{"formula": "Mn2GeSiTe6", "sg": "P31m, trigonal", "xc": "r²SCAN", "conventional cell volume [Å³]": 300.2, "number of atoms in the cell": 10, "volume per atom [Å³]": 30.02}
{"formula": "Ag4LiI5", "sg": "R-3m", "xc": "HISS+SOC", "unit-cell volume (hexagonal axes, Z = 3) [Å³]": 862.9, "volume per atom [Å³]": 28.76}
{"formula": "Ba2SrNa", "sg": "F-43m", "xc": "PBEsol", "cell volume V (Z = 4) [Å³]": 823.5}
{"formula": "Sr2ScO2(BO3)", "sg": "Ima2, orthorhombic", "xc": "HSEsol", "unit cell volume [Å³]": 445.7, "number of atoms in the cell": 36, "volume per atom [Å³]": 12.38}
{"formula": "MnGaGe", "sg": "P4/nmm, tetragonal", "xc": "r²SCAN", "unit-cell volume [Å³]": 97.38, "number of atoms in the cell": 6}
{"formula": "BaBeSe2", "sg": "C2/c, monoclinic", "xc": "r²SCAN+rVV10", "cell volume [Å³]": 403.7, "number of atoms in the cell": 16, "volume per atom [Å³]": 25.23}
{"formula": "rubidium titanyl phosphate (RbTiO(PO4))", "sg": "Pna2_1, orthorhombic", "xc": "RPBE", "unit-cell volume [Å³]": 960.0, "number of formula units Z": 8}
{"formula": "Pt5Sn", "sg": "Cmmm", "xc": "PBEsol", "unit cell volume [Å³]": 188.5, "number of atoms in the cell": 12}
{"formula": "GaAl3P2As2", "sg": "Amm2, orthorhombic", "xc": "r²SCAN", "unit cell volume [Å³]": 346.1, "number of atoms in the cell": 16, "volume per atom [Å³]": 21.63}
{"formula": "TaCoNi2", "sg": "I4/mmm, tetragonal", "xc": "PBEsol", "conventional cell volume (Z = 2) [Å³]": 94.33, "volume per atom [Å³]": 11.79}
{"formula": "KBe4As3", "sg": "P4/mmm, tetragonal", "xc": "r²SCAN+rVV10", "volume of the conventional unit cell (Z = 1) [Å³]": 137.1}
{"formula": "Sc2Ti2B5C", "sg": "P3m1, trigonal", "xc": "r²SCAN", "cell volume (20 atoms) [Å³]": 206.6, "volume per atom [Å³]": 10.33}